Computed values

crystal	space group	system	theory	remark	result
LaAgPb	P63mc	-	HSE	-	computed band-gap energy (incl. SOC) 0.00 eV
CuAsSe4	C2/c	-	AM05	doubtful: it includes the strain energy of another functional's geometry	total-energy difference E − E_C2/m 62.36 meV/atom
CaP4(0 0 1)	P21/c	terminated by a half-occupied layer of P, with Ca beneath	r²SCAN	-	workfunction 3.61 eV
VCaNaO4	Cmcm	at T = 300 K	r²SCAN	-	κ_ph ∥ a 2.6 W/mK; κ_L along b 2.4 W/mK; lattice thermal conductivity along the c axis 3.6 W/mK
TaPtCuZn	F-43m	-	HSE	-	lowest zone-center optical phonon frequency (negative if imaginary) 118.6 1/cm
Hg3NpSe2Cl6	C2/m	-	r²SCAN+rVV10	-	hole effective mass m_h* at 2° from the (100) normal 2.1 m_e; hole effective mass m_h* at 2° from [001] 4.0 m_e; b-axis hole effective mass 4.1 m_e
CuBiBa2O6	I4/mmm	-	r²SCAN	-	volume per atom 14.2 Å³ per atom
AlGaAu2Zr2	P-6m2	-	HISS	-	density of states within about 0.2 eV of the Fermi energy 0.514 states/eV per atom